Co₁₇H₃Y₂ [R3̄m] / r2SCAN + SOC / magnetic anisotropy energy density: 0.53 MJ/m³ / MCA energy: 0.047 meV per magnetic atom / magnetic anisotropy field HK: 1.0 T / magnetic hardness parameter κ: 0.62 / theoretical limit of the magnetic energy product (BH)_max: 347 kJ/m³ / spin magnetisation: 1.32 T
α-LiO₄PZn / r2SCAN (remark: of the electrons alone, at long wavelengths) / optical index n: 1.60 / birefringence δ: 0.0106
AgTa2O6 [C2/m] / r2SCAN shifted to the HSE06 gap / long-wavelength index of refraction: 2.44 / high-frequency dielectric constant ε∞: 5.98 / optical anisotropy Δn in the long-wavelength limit: 0.737 / refractive-index anisotropy at 589 nm: 5.939 / direct-transition absorption onset at α = 1 × 10⁴ cm⁻¹: 2.05 eV
Co₁₂Er₂P₇ [P6̄] / r2SCAN / V/N: 11.7 Å³ per atom
Bi₂CaF₁₂ [P1̄] / r2SCAN+rVV10 / bulk modulus B: 20 GPa
Ba3CaSb2O9 [C2/c], 121Sb Mössbauer spectrum / r2SCAN / δ(Sb) relative to InSb: 7.73 mm/s / Sb quadrupole coupling constant: -1.28 mm/s / Sb-site Vzz: 2.93 ×10²¹ V/m² / electric field gradient asymmetry η at the antimony nucleus: 0.65
C₁₀H₁₂I₈N₂Te [C2/c] / r2SCAN + SOC / spin splitting of the valence band: 0.00 meV / coefficient α of the SOC-induced valence-band spin splitting: 0.00 eV Å / conduction-band spin splitting: 0.00 meV / spin-splitting strength α in the conduction band: 0.00 eV Å
zinc blende Ge₀.₅Si₀.₅ [F4̄3m] / a calculation of effective masses (r2SCAN on HSE06's structure, without spin-orbit coupling) / m*_DOS,e: 1.20 m₀ / DOS effective mass md* for holes: 0.95 m₀ / avg. mh*: 0.26 m₀ / smallest vertical gap to the next band up among states near the conduction band edge: 0.30 eV / electron effective mass in the lightest direction: 0.29 m₀ / maximum directional electron effective mass: 0.29 m₀
Bi₃O₇Ru [C222₁] / HSE06 / calculated band gap Eg: 1.07 eV
HSbSe₂ [Pnma] / r2SCAN+rVV10 / energy above the ground-state hull: 0.0 meV per atom / cohesive energy: 2.83 eV atom⁻¹ / ρ_calc: 5.09 g/cm^3 / E_form (SOC): -0.192 eV atom⁻¹
LiTe₃TiTl [P2₁/m] / r2SCAN+rVV10 / Li-site Vzz: -0.028 ×10²¹ V/m² / electric field gradient asymmetry η at the lithium nucleus: 0.51 / magnitude of the Li quadrupole coupling constant: 0.027 MHz / highest nuclear quadrupole resonance frequency of lithium: 0.014 MHz / Tl-site Vzz: 6.11 ×10²¹ V/m² / electric field gradient asymmetry η at the thallium nucleus: 0.29
Sb in place of Ge at the interface of TiGe2(010) on Ge(001), 1.24×10¹⁴ per cm² / r2SCAN (remark: the contact is strongly strained; the reference site may not be converged; an idealized interface; this method failed its lab check) / energy of segregation from the germanium interior to the interface: -1.12 eV / E_seg (relative to bulk TiGe₂): -0.38 eV / dopant energy difference (TiGe₂ interior minus Ge interior): -0.74 eV
Ba3Sn8Bi [P3m1] / r2SCAN / real part of the dielectric function at 633 nm: -9.9 / imaginary permittivity ε″ at 633 nm: 27
alumotantite (AlO₄Ta) / r2SCAN / RMS atomic displacement (O, a axis, 298 K): 0.064 angstrom / root-mean-square displacement of oxygen atoms along b at 298 K: 0.062 angstrom / rms displacement of O along c at 298 K: 0.062 angstrom
Br₄I₂K₂Nb [C2/m] / r2SCAN+rVV10 / net magnetic moment μ: 0.00 Bohr magnetons per atom
hexagonal O₂SY₂ [P3̄m1], S interstitial, in the growth that favours it most / r2SCAN with HSE06 band edges (remark: further charges may be stable) / defect formation energy at the valence band maximum (q = 0): 3.44 eV